First-principles data

1. Al2 Si1 Ti1 [I4/mmm]: the RPA on formation and cohesion (on PBEsol's orbitals) (remark: from hcp Ti) RPA formation energy -0.37 eV per atom
2. Ge1 Li4 [I4/m]: the RPA on formation and cohesion (on PBEsol's orbitals) RPA formation energy -0.32 eV per atom, E_coh (RPA) 2.23 eV per atom
3. anti-K2NiF4-type Ca₄As₂O: the RPA on formation and cohesion (on PBEsol's orbitals) (remark: from grey As) RPA formation energy -1.86 eV per atom
4. cubic Laves phase LaPt₂: the RPA on formation and cohesion (on PBEsol's orbitals) RPA formation energy -1.06 eV per atom